Calculated properties

Crystal; Space group; Theory; Fraction of daylight transmitted by a 10-nm-thick film [%]; Spectral width of the indefinite-permittivity range [eV]; Mean imaginary dielectric constant ε₂ due to interband transitions at wavelengths of 800 to 2500 nm
LaPdAuAl2; P4/nmm; r²SCAN; 33; 0.00; 34
Sr-Mg-Au-Ga compound Sr3Mg2Au4Ga2; P-3m1; r²SCAN; 30; 0.00; 28
K-Na-Hg compound K3Na4Hg4; Immm; r²SCAN; 61; 0.00; 27